Computed values

1. SrPbSn2O6 [R3], +0.8% uniaxial strain along [0001]: PBEsol calculated VBM–CBM gap 2.43 eV
2. B2 RhAl [Pm-3m], electrons: HSE06 + SOC Seebeck coefficient (1e+18 cm⁻³ doping, 300 K) -3 uV/K, Seebeck coefficient (1e+19 cm⁻³ doping, 300 K) -3 uV/K, Seebeck coefficient (1e+20 cm⁻³ doping, 300 K) -3 uV/K, Seebeck coefficient (1e+21 cm⁻³ doping, 300 K) -3 uV/K
3. trigonal KSi [P3m1]: LDA ΔE_f 0.01 eV atom⁻¹
4. orthorhombic BaAu2GeTe4 [I222], (010) facet, terminated by 2 Te over BaAu2Ge: r²SCAN+rVV10 surface energy σ 0.29 J m-2
5. BiTe [Fm-3m], -1.5% biaxial strain in the (001) plane: PBEsol calculated VBM–CBM gap 0.00 eV
6. tetragonal Sc2BC2 [I4/mmm]: r2SCAN V/N 11.8 Å³ per atom
7. orthorhombic K2Ag2ZrSe4 [C222]: r²SCAN+rVV10 3p orbital population per K atom (occupied states) 6.0, barycentre of the filled part of the K 3p band referenced to the valence band edge E_v -13.98 eV, 4d orbital population per Ag atom (occupied states) 9.8, barycentre of the filled part of the Ag 4d band referenced to the valence band edge E_v -3.72 eV, 4d orbital population per Zr atom (occupied states) 3.0, 4p orbital population per Se atom (occupied states) 4.8
8. SrMg2Ag3 [Cmcm]: r2SCAN 4d orbital population per Ag atom (occupied states) 9.9, Ag 4d-band center vs. E_F (occupied states) -5.11 eV
9. cubic LaNi2 (100) grown on hexagonal MnAs (10-10): r²SCAN+rVV10 interfacial work of separation 2.48 J m-2, minimum distance across the interface d_min 2.25 Å, Φ(LaNi2) − Φ(MnAs) -1.46 eV
10. hexagonal LaRh6Si4 [P-6m2]: r2SCAN energy of the highest-frequency phonon mode 48 meV
11. ZnAl2S4 [P-42m]: r2SCAN NN Al–S separation 2.27 Å, NN Zn–S separation 2.34 Å
12. trigonal Ca2In2SeS4 [P-3m1]: HSE06+D3 net magnetization 0.00 Bohr magnetons per atom
13. hexagonal WCo2RuP4 [P-6m2]: r2SCAN L* 76, CIELAB a* 4, CIE 1976 b* coordinate 3, CIELAB chroma C* 5
14. monoclinic BaCoTeO5 [C2/c]: r²SCAN+U net magnetization 0.00 Bohr magnetons per atom
15. hexagonal Ti6IrP2 [P-62m]: r2SCAN N(E_F) with SOC 0.76 per eV per atom, cohesive energy E_c including the spin-orbit interaction 5.51 eV atom⁻¹
16. TlCl [Cmcm]: r²SCAN+rVV10 mean Bader effective charge Q_B of Tl 0.72 e, mean Bader effective charge Q_B of Cl -0.72 e